Calculated properties

According to DFT-PBEsol, cristobalite-type boron arsenate has a computed band gap Eg of 4.4 eV.

According to r²SCAN0, diantimony tritelluride (Sb2Te3) [Pnma] ((100) plane strained biaxially by +3%) has a computed band gap Eg of 1.6 eV. When unstrained Sb2Te3 (rhombohedral, R-3m) is measured, the band gap is 0.3 eV.

According to LAK, WZrTi2N2 [Amm2] (on the lattice of HfZrTi2N2) has a computed band gap Eg of 0.0 eV.

At the HSE06 with spin-orbit coupling level, Pd2HgP2S2 [P21/c] shows a computed band gap Eg of 1.2 eV.

According to revPBE, IrCu2Al3 [Fmm2] (at 1.5 GPa) has a computed band gap Eg of 0.0 eV.

At the DFT-PBE level, In2GaP3 [Imm2] shows a computed band gap Eg of 1.0 eV.

At the DFT-r2SCAN level, RhZrNb2S6 [P6322] shows a computed band gap Eg of 0.0 eV.

According to DFT-r2SCAN, Rh3PtP2 [P-4m2] has a computed band gap Eg of 0.0 eV.

At the RPBE+D3+SOC level, NaCl-type magnesium selenide (-1.5% uniaxial strain parallel to [110]) shows a computed band gap Eg of 1.7 eV. Experimentally, unstrained MgSe (zinc blende, F-43m) has a band gap of 4.05 eV (300 K).

According to DFT-r2SCAN, B2AsBi [P-4m2] has a computed band gap Eg of 0.5 eV.

At the DFT-r2SCAN level, ZrTaOs2 [Pm-3m] shows a computed band gap Eg of 0.0 eV.

At the an optimally tuned hybrid with spin-orbit coupling level, Nb4O5I10 [C2] shows a computed band gap Eg of 1.9 eV.

According to HSE06@PBE, KAg3Br4 [Pm-3m] has a computed band gap Eg of 2.1 eV.

At the DFT-r2SCAN level, ScTiMoN [R3m] shows a computed band gap Eg of 0.0 eV.

At the HSEsol level, Cd7SeSTe5 [Cm] shows a computed band gap Eg of 1.2 eV.

According to DFT-HSE06, ilmenite-type calcium metaplumbate has a computed band gap Eg of 3.0 eV.